Calculated properties

Calculations on cubic NbInF3 (Pm-3m, cubic) with SCAN yield a unit cell volume (Z = 1) of 80.15 Å³.
With DFT-r2SCAN, we obtain for monoclinic Cu6AuZn2 (C2/m, monoclinic) a unit cell volume of 227.0 Å³ and a number of atoms in the cell of 18.
With HSE06+D3, we obtain for monoclinic BaMo2O5F4 (P21, monoclinic) a unit cell volume of 353.0 Å³ and a number of formula units Z of 2.
With DFT-r2SCAN, we obtain for tetragonal Li2Mg2SbBi (P4mm, tetragonal) a unit cell volume of 148.7 Å³ and a number of formula units Z of 1.
Calculations on tetragonal Pd5SnSe2 (I4/mmm, tetragonal) with rev-vdW-DF2 yield a unit cell volume of 290.6 Å³, a number of formula units Z of 2 and a volume per atom of 18.16 Å³.
With PET-MAD-S 1.6 (machine-learned potential), we obtain for CsRbYTlCl6 (F-43m) a unit cell volume of 1455 Å³ and a number of atoms in the cell of 40.
Calculations on tetragonal Ni5Be3 (P4/mmm, tetragonal) with DFT-r2SCAN yield a unit cell volume (8 atoms) of 72.72 Å³.
With DFT-PBEsol, we obtain for hexagonal TiMo3Ru4 (P-6m2, hexagonal) a unit cell volume (Z = 1) of 114.7 Å³.
With rev-vdW-DF2, we obtain for orthorhombic Li2ZnF4 (Cmmm, orthorhombic) a unit cell volume (Z = 2) of 148.8 Å³.
With PET-OMat-S (machine-learned potential), we obtain for SmS (Fm-3m) a unit cell volume (8 atoms) of 181.7 Å³ and a volume per atom of 22.71 Å³.
With r²SCAN+rVV10, we obtain for orthorhombic Lu2Ir2Ga (Immm, orthorhombic) a unit cell volume of 189.2 Å³ and a number of formula units Z of 2.
With DFT-PBE, we obtain for orthorhombic PbBr2 (Cmce, orthorhombic) a unit cell volume of 511.0 Å³ and a number of atoms in the cell of 12.
With DFT-r2SCAN, we obtain for orthorhombic HfCu2Si2 (Immm, orthorhombic) a unit cell volume (10 atoms) of 140.5 Å³ and a volume per atom of 14.05 Å³.
Calculations on rhombohedral Cu3TaS3Te (R3m, rhombohedral) with MACE-MPA-0 (machine-learned potential) yield a unit cell volume (hexagonal axes) of 549.2 Å³ and a number of atoms in the cell of 24.
With HSE06+D3, we obtain for monoclinic C7H4I2O (P21, monoclinic) a unit cell volume (Z = 2) of 434.4 Å³ and a volume per atom of 15.51 Å³.
With TM, we obtain for rhombohedral BaAuCuZn (R3m, rhombohedral) a unit cell volume (hexagonal axes) of 280.6 Å³ and a number of formula units Z of 3.
Calculations on orthorhombic ZnBe2Pt2S5 (Imm2, orthorhombic) with HSEsol yield a unit cell volume of 334.6 Å³ and a number of formula units Z of 2.
Calculations on CsRb2PF6 (R3) with DFT-HSE06 yield a unit cell volume (hexagonal axes) of 665.8 Å³, a number of formula units Z of 3 and a volume per atom of 22.19 Å³.
With GFN1-xTB (tight binding), we obtain for orthorhombic Ga6P5As (C222, orthorhombic) a unit cell volume of 545.7 Å³, a number of formula units Z of 2 and a volume per atom of 22.74 Å³.
Calculations on monoclinic ZnBi2F8 (C2/m, monoclinic) with DFT-PBEsol yield a unit cell volume (22 atoms) of 316.4 Å³ and a volume per atom of 14.38 Å³.
With DFT-r2SCAN, we obtain for hexagonal CsTbS2 (P63/mmc, hexagonal) a unit cell volume of 234.9 Å³ and a number of formula units Z of 2.
With r²SCAN+U, we obtain for monoclinic CuPdP2O7 (C2/c, monoclinic) a unit cell volume of 536.4 Å³ and a number of atoms in the cell of 44.
With SevenNet-0 (machine-learned potential), we obtain for orthorhombic MnPtNi2 (Pmm2, orthorhombic) a unit cell volume (4 atoms) of 50.05 Å³.
With DFT-PBE, we obtain for tetragonal TlGaBi2 (P4/mmm, tetragonal) a unit cell volume of 118.9 Å³ and a number of atoms in the cell of 4.